## ZrPb3Na2S6 (C2/m)
r2SCAN shifted to the HSE06 gap results
n(0): 2.83
ion-clamped dielectric constant: 8.03
optical constant n at 589 nm: 3.21
zero-frequency electronic birefringence Δn(0): 0.231
birefringence (λ = 589 nm): 0.417
photon energy at which the direct absorption coefficient reaches 1 μm⁻¹: 2.48 eV

## TaCrInO6 (P4_2nm)
r2SCAN+U results
mean atomic volume: 11.3 Å³/atom

## Zn2Pd9V (P4/mmm)
r2SCAN results
average Bader charge of V: 1.32 e
average Bader charge of Pd: -0.27 e
average Bader charge of Zn: 0.55 e

## Ba6CuAg2 (P21/c)
r2SCAN results
Fermi-level density of states: 0.73 per eV per atom

## Sc2O3 (Ia-3), interstitial S (S_i) diffusion, bixbyite, 2- charge state
r2SCAN results
remark: In r2SCAN a form with the displaced host atom further from the guest, or the host further rearranged, lies up to 1.1 eV below the lowest compact form
3D migration barrier: 1.68 eV

## Cc copper germanium selenide (010)/Fm-3m silver chloride (110)
r2SCAN+rVV10 with HSE06 band edges results
barrier height for holes going from the film to the substrate: 1.51 eV
barrier height for electrons going from the substrate to the film: -0.36 eV

## NiBSe3 (C2/m), T/K = 300
r2SCAN+rVV10 results
3rd-order/2nd-order force ratio in percent for thermal displacements with classical statistics: 15
four-phonon share of heat-carrying phonon scattering in per cent: 3
coherence contribution to lattice thermal conductivity in percent: 0.00

## HfCaN2 (R-3m)
r2SCAN results
bandgap pressure coefficient αP: -10.5 meV/GPa
calculated change in band gap per unit volumetric strain: 1.91 eV
calculated volume deformation potential of the minimum direct band gap: 2.11 eV
bulk modulus B: 181 GPa

## YbCsBr3 (Pm-3m)
r2SCAN+SOC results
remark: The undoped crystal's own electrons and holes change the coefficient by 10 μV/K or more up to 10¹⁸ per cm³ at 300 K, up to 10²⁰ at 600 K and up to 10²¹ at 900 K, and the second set's often at heavier doping and lower temperature too. Those values, of which some even have their sign reversed, hang on the gap, and on giving electrons and holes the same relaxation time. r2SCAN usually makes a gap too narrow. HSE06 gives these bands a gap of 2.36 eV; The holes are so heavy that they may hop rather than move in bands, which the calculation assumes
thermoelectric power of the undoped crystal at 300 K with density-of-states scattering: -613 uV/K
thermoelectric power of the undoped crystal at 600 K with density-of-states scattering: -244 uV/K
thermoelectric power of the undoped crystal at 900 K with density-of-states scattering: -139 uV/K

## Ag3ZnCu2Sc6 (I4mm)
r2SCAN results
DOS within ~0.4 eV of EF: 0.787 states/eV per atom
Hill-averaged shear modulus GH: 39.33 GPa
polycrystalline Young's modulus (Hill): 102.9 GPa
elastic modulus C11: 142.8 GPa
elastic modulus C12: 52.33 GPa
elastic modulus C13: 73.87 GPa

## InCuSrS3 (P2_1/m), conduction electrons
r2SCAN+SOC results
remark: The undoped crystal's own electrons and holes change the coefficient by 10 μV/K or more up to 10¹⁸ per cm³ at 900 K, and the second set's often at heavier doping and lower temperature too. Those values hang on the gap, and on giving electrons and holes the same relaxation time. r2SCAN usually makes a gap too narrow. HSE06 gives these bands a gap of 1.67 eV
thermopower S with 1e+18 carriers/cm³ at 900 K: -529 uV/K
thermopower S with 1e+19 carriers/cm³ at 900 K: -426 uV/K
thermopower S with 1e+20 carriers/cm³ at 900 K: -253 uV/K
thermopower S with 1e+21 carriers/cm³ at 900 K: -128 uV/K

## MnMgAg2O4 (P2/m)
r2SCAN+U results
energy above the convex hull: 0.0 meV/atom
theoretical density: 6.29 g cm⁻³

## rhombohedral Sb2Te3 (R-3m)
r2SCAN+SOC results
remark: The undoped crystal's own electrons and holes change the coefficient by 10 μV/K or more up to 10¹⁸ per cm³ at 300 K, up to 10¹⁹ at 600 K and up to 10²⁰ at 900 K, and the second set's often at heavier doping and lower temperature too. Those values hang on the gap, and on giving electrons and holes the same relaxation time. r2SCAN usually makes a gap too narrow. HSE06 gives these bands a gap of 0.04 eV
intrinsic electrical conductivity in the a direction divided by the relaxation time at 300 K: 0.28 ×10¹⁸ per Ω m s
intrinsic electrical conductivity in the a direction divided by the relaxation time at 600 K: 2.6 ×10¹⁸ per Ω m s
intrinsic electrical conductivity in the a direction divided by the relaxation time at 900 K: 7.1 ×10¹⁸ per Ω m s
intrinsic electrical conductivity in the c direction divided by the relaxation time at 300 K: 0.057 ×10¹⁸ per Ω m s
intrinsic electrical conductivity in the c direction divided by the relaxation time at 600 K: 0.76 ×10¹⁸ per Ω m s
intrinsic electrical conductivity in the c direction divided by the relaxation time at 900 K: 2.4 ×10¹⁸ per Ω m s

## AlFe5V4 (P4/mmm)
r2SCAN results
main component Vzz of the EFG tensor at Al: -0.95 ×10²¹ V/m²
η of the EFG at Al: 0.00
Al NQCC (absolute value): 3.38 MHz
highest nuclear quadrupole resonance frequency of aluminum: 1.01 MHz

## CoCr2B2 (Immm)
r2SCAN results
main component Vzz of the EFG tensor at Cr: -0.99 ×10²¹ V/m²
η of the EFG at Cr: 0.28
Cr NQCC (absolute value): 3.61 MHz
highest nuclear quadrupole resonance frequency of chromium: 1.83 MHz
main component Vzz of the EFG tensor at Co: -1.52 ×10²¹ V/m²
η of the EFG at Co: 0.80

## Li2Rb2SeTe (P4mm)
mBJ results
remark: doubtful
harmonic mean of the directional hole effective masses: 1.159 mₑ

## arsenopyrite-type RuSbTe
r2SCAN+SOC results
remark: The undoped crystal's own electrons and holes change the coefficient by 10 μV/K or more up to 10¹⁸ per cm³ at 600 K and up to 10¹⁹ at 900 K, and the second set's often at heavier doping and lower temperature too. Those values hang on the gap, and on giving electrons and holes the same relaxation time. r2SCAN usually makes a gap too narrow. HSE06 gives these bands a gap of 1.05 eV
relaxation-time-normalized electrical conductivity of the undoped crystal along its most conductive axis at 600 K: 0.013 ×10¹⁸ per Ω m s
relaxation-time-normalized electrical conductivity of the undoped crystal along its most conductive axis at 900 K: 0.21 ×10¹⁸ per Ω m s
electrical conductivity divided by relaxation time (undoped, second-best conducting axis, 600 K): 0.011 ×10¹⁸ per Ω m s
electrical conductivity divided by relaxation time (undoped, second-best conducting axis, 900 K): 0.19 ×10¹⁸ per Ω m s
relaxation-time-normalized conductivity at 600 K (undoped, third-highest principal value): 0.0080 ×10¹⁸ per Ω m s
relaxation-time-normalized conductivity at 900 K (undoped, third-highest principal value): 0.15 ×10¹⁸ per Ω m s

## ZnPt4Sr2Sb3 (P-4m2)
r2SCAN results
Sr 4d contribution to N(EF) in states per eV per Sr atom: 0.37
Pt 5d contribution to N(EF) in states per eV per Pt atom: 0.29
Zn 3d contribution to N(EF) in states per eV per Zn atom: 0.006
Sb 5s contribution to N(EF) in states per eV per Sb atom: 0.038
Sb 5p contribution to N(EF) in states per eV per Sb atom: 0.40

## Al2BaO4 (Pnma)
r2SCAN results
energy above the convex hull: 321 meV/atom
E_coh per atom: 5.95 eV atom⁻¹
theoretical density: 5.15 g cm⁻³
experiment: Al2BaO4 (P63): density = 3.99 g/cm³

## Bi3CuTi5 (P6_3/mcm)
r2SCAN+rVV10 results
elongation of the Wulff shape: 1.16
flatness of the equilibrium crystal habit: 1
percentage area of the main crystallographic form in the equilibrium habit: 57 %
weighted surface energy of the Wulff shape: 1.31 J m-2
formation energy of a 5 nm nanoparticle: -0.055 eV atom⁻¹
sphericity Ψ of the equilibrium particle shape: 0.93

## UTl3Sb2Se6 (C2/m)
r2SCAN+rVV10 results
heat of formation: -0.65 eV atom⁻¹

## Al9Rh2La (I4_1/amd)
r2SCAN results
bulk elastic modulus: 113 GPa

## Ca4AuGa3 (Pmm2)
r2SCAN results
elastic tensor component C44: 31.4 GPa
elastic tensor component C55: 23.4 GPa
elastic tensor component C66: 36.7 GPa

## Pbam Y4C5 (100) grown on F-43m zinc selenide (110)
r2SCAN+rVV10 results
remark: this method failed a lab check: work of separation
interface separation energy: 1.02 J m-2